Calculated properties

r²SCAN gives CaTi4(PO4)6 (space group R-3) an elastic constant (C11) of 126 GPa, an elastic constant (C12) of 3.8 GPa, an elastic constant (C13) of 64.5 GPa, an elastic constant (C33) of 164 GPa, an elastic constant (C44) of 66.0 GPa and an elastic constant (C14) of -10.8 GPa.